{"formula": "ScZn9Sb2", "sg": "P321, trigonal", "xc": "r2SCAN+rVV10", "volume of the conventional unit cell (Z = 1) [Å³]": 218.3}
{"formula": "MgPd8", "sg": "I4/mmm, tetragonal", "xc": "r2SCAN", "cell volume V (18 atoms) [Å³]": 269.6, "volume per atom [Å³]": 14.98}
{"formula": "ZrIr8", "sg": "I4/mmm, tetragonal", "xc": "PBEsol", "unit-cell volume [Å³]": 263.8, "number of atoms in the cell": 18, "volume per atom [Å³]": 14.66}
{"formula": "Ag2Au", "sg": "I4/mmm, tetragonal", "xc": "EAM (force field)", "volume of the unit cell [Å³]": 101.2, "number of atoms in the cell": 6}
{"formula": "PdAgNiSn2", "sg": "P3m1, trigonal", "xc": "rMS-RPBEl", "conventional cell volume [Å³]": 91.52, "number of formula units Z": 1}
{"formula": "molybdenum mononitride (MoN)", "sg": "P6_3/mmc, hexagonal", "xc": "PBEsol", "unit-cell volume (Z = 4) [Å³]": 78.60}
{"formula": "hexagonal lithium phosphide", "xc": "PBEsol", "remark": "doubtful", "volume of the unit cell (Z = 2) [Å³]": 114.5}
{"formula": "Pb2ZrTiO6", "sg": "P4mm", "xc": "r2SCAN", "volume of the unit cell (10 atoms) [Å³]": 137.9}
{"formula": "Sc2SeTe", "sg": "C2/m", "xc": "HSE06", "unit cell volume [Å³]": 180.4, "number of atoms in the cell": 8, "volume per atom [Å³]": 22.55}
{"formula": "tantalum phosphide (TaP)", "sg": "I4_1md, tetragonal", "xc": "PBE", "conventional cell volume (Z = 4) [Å³]": 127.0}
{"formula": "LaVO2N", "sg": "P212121", "xc": "PBEsol", "unit cell volume [Å³]": 227.8, "number of atoms in the cell": 20}
{"formula": "Hf3PSe3", "sg": "Pm-3m, cubic", "xc": "r2SCAN+rVV10", "cell volume V [Å³]": 147.0, "number of atoms in the cell": 7}
{"formula": "Tc3Al", "sg": "P4/mmm, tetragonal", "xc": "r2SCAN", "cell volume V [Å³]": 56.20, "number of atoms in the cell": 4, "volume per atom [Å³]": 14.05}
{"formula": "PdGa", "sg": "P213", "xc": "BEEF-vdW", "volume of the conventional unit cell (8 atoms) [Å³]": 125.4}
{"formula": "HfTi7Si7Ge", "sg": "Pm, monoclinic", "xc": "PBEsol", "unit cell volume [Å³]": 238.9, "number of atoms in the cell": 16}
{"formula": "Sc3YIn2Ga3P9", "sg": "P31m, trigonal", "xc": "PBEsol", "conventional cell volume [Å³]": 336.1, "number of formula units Z": 1}